First-principles data

compound & symmetry & functional & result \\
\hline
TiVCu3In3 & P4mm & PBEsol & unit-cell volume 127.6 Å³; number of formula units Z 1; volume per atom 15.95 Å³ \\
Al$_{4}$GaInSc$_{6}$N$_{12}$ & Cm & PBEsol & unit-cell volume 612.5 Å³; number of formula units Z 2 \\
KMnFeP2 & P42/mmc & r2SCAN+rVV10 & unit-cell volume (Z = 2) 202.9 Å³ \\
AlGaSb2O8 & P2 & SevenNet-l3i5 (machine-learned potential) & unit-cell volume 127.7 Å³; number of atoms in the cell 12 \\
CrAg$_{5}$Cl$_{8}$ & Cmmm & r2SCAN+U & unit-cell volume 661.1 Å³; number of formula units Z 2 \\
InNi$_{2}$Co$_{2}$U & Imm2 & MACE-MPA-0 (machine-learned potential) & unit-cell volume 174.0 Å³; number of formula units Z 2 \\
Sc$_{4}$BBrCl$_{4}$ & C2/m & r2SCAN & unit-cell volume 429.6 Å³; number of atoms in the cell 20 \\
CuAl2-type NiZr$_{2}$ & - & PBE0 & unit-cell volume (12 atoms) 219.0 Å³; volume per atom 18.25 Å³ \\
In3P2As & I-4m2 & GFN1-xTB (tight binding) & unit-cell volume (12 atoms) 324.5 Å³; volume per atom 27.04 Å³ \\
InBe$_{2}$LiTe$_{4}$ & Pc & HSE06 & unit-cell volume (16 atoms) 432.5 Å³ \\
CuCoB₂O₅ & P-1 & r2SCAN+U & unit-cell volume 175.7 Å³; number of formula units Z 2 \\
Bi$_{2}$Na & Fd$\bar{3}$m & SevenNet-0 (machine-learned potential) & unit-cell volume 831.5 Å³; number of formula units Z 8; volume per atom 34.65 Å³ \\